r2SCAN+U gives Cs3Na2NpCl9 in P-3m1 a sizes of spin moments (with spin-orbit coupling, Np) of 2.73 μB and a net spin moment (with spin-orbit coupling) of 2.87 μB per formula unit. r²SCAN predicts that zinc blende AlAs in F-43m has a band gap's slope at 300 K (by vibrations at a fixed lattice) of -0.38 meV/K, a band gap's zero point shift (by vibrations at a fixed lattice) of -81 meV and a band gap's shift at 300 K (by vibrations at a fixed lattice) of -156 meV. PBEsol gives Mg2AgGaTe4 in I-42m a bulk modulus of 42 GPa. r2SCAN+U predicts that TaMo2O8 in Cm has a volume of 16.1 Å³ per atom. r2SCAN+rVV10 predicts that MoS2 on CdPSe3 has a binding energy of 15.1 meV/Å², a spacing of 3.48 Å and an interface dipole of 0.0835 eV. r²SCAN predicts that HfMn6Sn6 in P6/mmm has a volume of 18.6 Å³ per atom. r²SCAN gives Mg3HgS4 in Pmn21 an electron Frohlich coupling of 1.12, an electron polaron binding of 41 meV, an electron polaron mass of 0.36 m_e, a hole Frohlich coupling of 2.57, a hole polaron binding of 97 meV and a hole polaron mass of 3.1 m_e. HSE06+SOC predicts that hole transport in Zr2TlC in P6_3/mmc has a Seebeck coefficient at 300 K (doping 1e+21 per cm³) of 5 μV/K. Meep, on r2SCAN predicts that RhTe2 in Pa-3 has a wire-grid extinction ratio at 193 nm of 23.1 dB and a wire-grid transmittance at 193 nm of 28 %. HSE06+BSE predicts that Li2TeF6 in P-31m (P-31m order with 33% unlike pairs) has a binding energy of the lowest direct exciton of 1.140 eV and an energy of the lowest bright exciton of 2.339 eV. r²SCAN gives the yttrium diboride/gallium nitride (0001) interface an interface energy of 0.30 J/m². r²SCAN gives HfTi4Ta3N8 in R-3m an electrons per atom (filled shells, Hf 5d) of 2.4, a band centre from the Fermi level (filled shells, Hf 5d) of -5.20 eV, an electrons per atom (filled shells, Ti 3d) of 2.5, a band centre from the Fermi level (filled shells, Ti 3d) of -3.94 eV, an electrons per atom (filled shells, Ta 5d) of 3.3 and a band centre from the Fermi level (filled shells, Ta 5d) of -4.76 eV. r²SCAN predicts that GaTi5Se8 in P1 has a mean Bader basin volume (Ga) of 26.3 Å³, a mean Bader basin volume (Ti) of 10.3 Å³ and a mean Bader basin volume (Se) of 28.2 Å³. GW (G₀W₀@HSE06) predicts that Sc2GaN3 in C2/c has a theoretical smallest direct gap of 2.723 eV. MACE-MPA-0 (machine-learned potential) predicts that PdPtZnTe6 in P312 has a shear modulus (Hill average) of 15.58 GPa, a Young's modulus (Hill average) of 42.21 GPa, an elastic constant C11 of 89.02 GPa, an elastic constant C12 of 39.23 GPa, an elastic constant C13 of 33.39 GPa and an elastic constant C33 of 58.17 GPa. PBEsol gives L12 TiIr3 in Pm-3m (at 10 GPa) a lowest optical phonon at the zone centre (negative if imaginary) of 142.9 cm⁻¹.